Simulation summary

With GGA-PBEsol, we obtain for La2YO3 (P-3m1) a unit cell volume of 92.73 Å³, a number of formula units Z of 1 and a volume per atom of 15.45 Å³.
Calculations on La2B2O4SeS (Cm) with r²SCAN yield a unit cell volume of 442.9 Å³, a number of atoms in the cell of 20 and a volume per atom of 22.14 Å³.
Calculations on YScPd14 (P4/mmm) with r²SCAN yield a unit cell volume of 251.0 Å³ and a number of atoms in the cell of 16.
With PET-OMat-S (machine-learned potential), we obtain for Zn5S4Se (R3m) a volume of the conventional unit cell (hexagonal axes) of 626.1 Å³ and a number of atoms in the cell of 30.
Calculations on dicalcium plumbide (Pnma) with GGA-PBE yield a conventional cell volume of 397.1 Å³ and a number of atoms in the cell of 12.
With GGA-PBEsol, we obtain for TiNb2CN2 (I4mm) a unit-cell volume of 124.0 Å³ and a number of formula units Z of 2.
Calculations on BaSrNb2O6 (Fm-3m) with GGA-PBEsol yield a unit-cell volume of 531.9 Å³ and a number of atoms in the cell of 40.
Calculations on Ga4Se3S (P6_3mc) with HSE06+D3(BJ) yield a volume of the conventional unit cell of 366.5 Å³ and a number of formula units Z of 2.
Calculations on HgGeS (P3m1) with optB86b-vdW yield a cell volume of 76.40 Å³ and a number of formula units Z of 1.
With r²SCAN+rVV10, we obtain for Lu2OCl (P-3m1) a unit cell volume of 149.8 Å³, a number of atoms in the cell of 8 and a volume per atom of 18.73 Å³.
Calculations on PtAu3 (C2/m) with r²SCAN+SOC yield a unit-cell volume (Z = 2) of 134.2 Å³.
Calculations on germania (I4_1/amd) with HISS yield a cell volume V of 121.0 Å³, a number of formula units Z of 4 and a volume per atom of 10.09 Å³.
Calculations on calcium nitride (P-4c2) with r²SCAN yield a unit cell volume (20 atoms) of 343.8 Å³.
Calculations on Hf8N (P2/m) with r²SCAN yield a cell volume of 181.7 Å³ and a number of atoms in the cell of 9.
Calculations on FeSi-type chromium monosilicide with RPBE yield a unit-cell volume (8 atoms) of 99.04 Å³.
With r²SCAN, we obtain for MgAg2In (Fm-3m) a volume of the conventional unit cell (Z = 4) of 299.5 Å³ and a volume per atom of 18.72 Å³.
With MACE-MPA-0+D3(BJ) (machine-learned potential), we obtain for InAl3O6 (R3) a volume of the conventional unit cell (hexagonal axes, 30 atoms) of 285.6 Å³.
Calculations on Hf5MoN6 (P-62m) with PET-OMat-S (machine-learned potential) yield a cell volume V (12 atoms) of 136.6 Å³.
With PET-MAD-S 1.6 (machine-learned potential), we obtain for Li3BiO4 (Pmn2_1) a unit-cell volume of 190.5 Å³ and a number of formula units Z of 2.
Calculations on ordered Sn0.5Ge0.5Te (C2) with MACE-MPA-0 (machine-learned potential) yield a unit cell volume (24 atoms) of 738.6 Å³.
Calculations on Sn2BiTaO6 (R-3) with LAK yield a unit cell volume (hexagonal axes) of 465.2 Å³ and a number of formula units Z of 3.
With BEEF-vdW, we obtain for TaSi (P213) a cell volume (8 atoms) of 127.6 Å³.
Calculations on Ag2SiP2 (I-42d) with r²SCAN+rVV10 yield a unit-cell volume (Z = 4) of 362.8 Å³.
Calculations on ZnGaMoO4 (P4_322) with r²SCAN yield a cell volume of 301.6 Å³, a number of formula units Z of 4 and a volume per atom of 10.77 Å³.
With r²SCAN, we obtain for CeThN3H (P3m1) a volume of the conventional unit cell (Z = 1) of 82.98 Å³.
With PET-MAD-S 1.6 (machine-learned potential), we obtain for InAl2N3 (I-4m2) a unit cell volume of 143.8 Å³ and a number of formula units Z of 2.
Calculations on KPd3Te3 (P31m) with r²SCAN+rVV10 yield a unit cell volume of 381.2 Å³ and a number of atoms in the cell of 14.
Calculations on Cs2MnNiI6 (P-3m1) with PET-OMat-S (machine-learned potential) yield a conventional cell volume of 410.2 Å³ and a number of formula units Z of 1.
With r²SCAN+U, we obtain for NaNi3O6 (C2/m) a unit cell volume of 229.6 Å³ and a number of atoms in the cell of 20.
Calculations on Mg4La4BiSb3O2 (Amm2) with HSE yield a cell volume of 657.6 Å³ and a number of formula units Z of 2.
Calculations on C2H6Mg (P2_1/c) with r²SCAN+D3(BJ) yield a volume of the conventional unit cell (36 atoms) of 299.3 Å³.
Calculations on Ti3Ru2 (P4/mmm) with MACE-MPA-0 (machine-learned potential) yield a unit-cell volume (Z = 2) of 150.4 Å³.